Simulation summary

Compound	Symmetry	Functional	States at the Fermi level [per eV per atom]
Sr<sub>2</sub>CaSi<sub>2</sub>	Immm	r2SCAN meta-GGA	0.13